LaCrCl2F4 (space group I4/mmm) (+2% biaxial strain in the (001) plane, other dimensions held) was studied in HSE06, where its calculated band gap equals 4.14 eV.
orthorhombic K₅Li₂NdF₁₀ (space group Pnma) was studied in HSE06 (remark: 4f levels left out), where its calculated band gap equals 8.83 eV.
the orthorhombic Sr₂CaP₄ (010) surface (space group Fdd2) (12.8 Å thick layer) was studied in HSE06, where its calculated band gap equals 1.61 eV.
Within r2SCAN+D3(BJ)-ATM, trigonal lithium hexafluorostannate (space group P321) (biaxially strained by -1% in the (101̄0) plane) (remark: doubtful: the cell may not be fully relaxed) is found to have a calculated band gap of 6.45 eV.
monoclinic NaAgZn₂Cl₆ (space group C2/c) was studied in HSE06, where its calculated band gap equals 4.16 eV.
Within HSE06, trigonal KBiPdCl₆ (space group P312) is found to have a calculated band gap of 2.70 eV.
Within HSE06, orthorhombic ZrSi₂C₃ (space group Imm2) (biaxially strained by -3.6% in the (100) plane) is found to have a calculated band gap of 0.84 eV.
Within LDA, cubic KSrRhH₆ (space group F4̄3m) (biaxially strained by +2% in the (110) plane) is found to have a calculated band gap of 2.82 eV.
Within HSE06, triclinic (NH₄)₂K₃Al₄TaF₂₂ (space group P1) is found to have a calculated band gap of 6.68 eV.
Within HSE06, monoclinic Y₂Au₅F₂₁ (space group P2/c) is found to have a calculated band gap of 4.15 eV.
triclinic AgTlSnCl₅F (space group P1) was studied in B3PW91, where its calculated band gap equals 4.05 eV.
Within HSE06, orthorhombic RbVOF₃ (space group Pbam) is found to have a calculated band gap of 4.40 eV.